First-principles data

formula & system & theory & remark & result & measured \\
\hline
Er₃Si₅(112̄1)/Si(001) interface with As substituted for Si & 1.69 × 10¹⁴ atoms per square centimeter & r2SCAN & a lone dopant may differ; an idealized interface; this method failed its lab check & ΦBn 0.54 eV; Schottky barrier height to p-type material, φBp 0.24 eV & - \\
hexagonal CdSe(101̄0) with a hexagonal PdTe(101̄1) overlayer & - & r2SCAN+rVV10 with HSE06 band edges & this method failed a lab check: a barrier's change between two metals on one substrate & electron injection barrier 0.423 eV; hole injection barrier 1.03 eV & - \\
Fm-3m Au(111) on Cmcm BaPdS2(010), fit 3 & - & r2SCAN+rVV10 with HSE06 band edges & this method failed a lab check: a barrier's change between two metals on one substrate & electron injection barrier 0.153 eV; hole injection barrier 1.05 eV & - \\
film of TaPd₃ on 4H-SiC(0001) & - & r2SCAN with HSE06 band edges & this method failed its lab check & electron injection barrier 1.67 eV; hole injection barrier 1.47 eV & - \\
film of Sc on Si(001) & - & r2SCAN with HSE06 band edges & - & electron injection barrier 0.184 eV; hole injection barrier 0.935 eV & Sc on Si: Schottky barrier for electrons 0.3 eV (lightly doped n-type, diode saturation current); Sc on Si (amorphous, a-Si:H): Schottky barrier for holes 0.97 eV (film, hydrogenated amorphous Si, p-type, no intentional insulating layer, dark I-V) \\
Pt(001)/HfO₂(101) (tetragonal zirconia structure) interface & - & r2SCAN+rVV10 with HSE06 band edges & - & electron injection barrier 3.14 eV & Pt on HfO2: Schottky barrier for electrons 3.3 eV (film, from band gap minus valence band offset, XPS) \\
film of Pt₃Ga on AlGaN₂(0001̄) & - & r2SCAN with HSE06 band edges & this method failed its lab check & electron injection barrier 2.49 eV; hole injection barrier 1.69 eV & - \\
hexagonal K₃P(101̄0) with a cubic NiAl(110) overlayer & - & r2SCAN+rVV10 with HSE06 band edges & this method failed a lab check: a barrier's change between two metals on one substrate & electron injection barrier 0.469 eV; hole injection barrier 0.404 eV & - \\
film of V₂AlC on AlP(110) & - & r2SCAN with HSE06 band edges & this method failed its lab check & electron injection barrier 0.44 eV; hole injection barrier 1.82 eV & - \\
cubic CaO(100) with a hexagonal Tm(101̄1) overlayer & - & r2SCAN+rVV10 with HSE06 band edges & this method failed a lab check: a barrier's change between two metals on one substrate; 4f levels left out & electron injection barrier 0.358 eV; hole injection barrier 4.95 eV & - \\
VIr3 on 4H-SiC(000-1) & - & r2SCAN with HSE06 band edges & this method failed its lab check & electron injection barrier 2.52 eV; hole injection barrier 0.61 eV & - \\
film of Al on AlAs(110) & - & r2SCAN with HSE06 band edges & this method failed a lab check: a barrier's change between two contacts on one III–V crystal; this method failed a lab check: a barrier's change between two nitrides or other such compounds on Si or Ge & electron injection barrier 0.89 eV; hole injection barrier 1.10 eV & Al on AlAs: Schottky barrier for electrons 0.99 eV (film, (100) face, n-type, MBE-grown As-rich (1x1) starting surface, I-V), Schottky barrier for holes 1.4 eV \\
Fm-3m Cu(100) on Pnma Ca2Si(001) & - & r2SCAN+rVV10 with HSE06 band edges & this method failed a lab check: a barrier's change between two metals on one substrate & electron injection barrier 0.406 eV; hole injection barrier 0.270 eV & - \\
enargite-type Cu₃PSe₄(110) with a hexagonal Ti₂InN(0001) overlayer & - & r2SCAN+rVV10 with HSE06 band edges & this method failed a lab check: a barrier's change between two metals on one substrate & electron injection barrier 0.80 eV; hole injection barrier 0.27 eV & - \\
InSe(0001) [P6₃/mmc] with a hexagonal Pm(0001) overlayer & - & r2SCAN+rVV10 with HSE06 band edges & this method failed a lab check: a barrier's change between two metals on one substrate; 4f levels left out & electron injection barrier 0.54 eV; hole injection barrier 0.58 eV & - \\
monoclinic AsS₂(100) with a hexagonal Ru(101̄1) overlayer & - & r2SCAN+rVV10 with HSE06 band edges & this method failed a lab check: a barrier's change between two metals on one substrate & electron injection barrier 0.84 eV; hole injection barrier 1.21 eV & - \\